Zr4RhN2 in I4/mmm, tetragonal, spin-orbit: if heavy by r2SCAN -> α²F-weighted log-average phonon energy from r2SCAN, including any correction for SOC 11.5 meV, London magnetic penetration depth of the defect-free crystal (r2SCAN plus any SOC correction) 70 nm, intrinsic coherence length ξ0 (r²SCAN, SOC-corrected where applicable) 29 nm, relative spread of the superconducting gap over the Fermi surface (r2SCAN, with any SOC correction) 27 %, electron–phonon coupling constant times mean square phonon energy (r2SCAN, including any spin–orbit correction) 402 meV²